r²SCAN+rVV10 run on rhombohedral SrUSn2S6 (R3, no. 146) finished: volume = 26.6 Å³ per atom
r2SCAN run on cubic Cs2FeCdC6N6 (Fm-3m, no. 225), 8 GPa finished: volume = 17.3 Å³ per atom
r2SCAN run on trigonal PuMg2As2 (P-3m1, no. 164) finished: volume = 23.1 Å³ per atom
GAM run on monoclinic SrAsH (P21/m, no. 11) finished: volume = 23.8 Å³ per atom